## β-vanadyl phosphate
r2SCAN+rVV10 results
net spin moment: 0.0 μ_B/atom

## CrTh(PO4)2 in P-1, no. 2
r2SCAN+U results
net spin moment: 0.0 μ_B/atom

## SrGa2O4 in Cmcm
r2SCAN results
net spin moment: 0.0 μ_B/atom

## Tl4PbO3 in P3m1
r2SCAN results
net spin moment: 0.0 μ_B/atom

## sulvanite-type copper niobium sulfide in P-43m, no. 215
HSE06 results
net spin moment: 0.0 μ_B/atom

## selenium in P3121, no. 152
r2SCAN+D3 results
net spin moment: 0.0 μ_B/atom

## Ta2Rh5Sn in P4/mmm, no. 123
PBE results
net spin moment: 0.0 μ_B/atom

## K2FeAu(CN)4 in P2/m, no. 10
r2SCAN results
net spin moment: 0.2 μ_B/atom

## Hf3ZnC2 in P-3m1, no. 164
PBE results
net spin moment: 0.0 μ_B/atom

## CuF4 in Fdd2, no. 43
r2SCAN+rVV10 results
net spin moment: 0.0 μ_B/atom

## Na2Cr2TcO6 in Cm, no. 8
r2SCAN+U results
remark: the magnetic order is undecided
net spin moment: 0.3 μ_B/atom

## K2Na2Se3S3 in P21, no. 4
r2SCAN+rVV10 results
net spin moment: 0.0 μ_B/atom

## Rb3Ca2MgBi3 in Cmme, no. 67
r2SCAN+rVV10 results
net spin moment: 0.0 μ_B/atom

## rubidium orthosilicate in I-4, no. 82
r2SCAN results
net spin moment: 0.0 μ_B/atom

## MgCdZnP2 in P2/m, no. 10
r2SCAN results
net spin moment: 0.0 μ_B/atom

## lithium zirconium chloride in R-3, no. 148
r2SCAN+rVV10 results
net spin moment: 0.0 μ_B/atom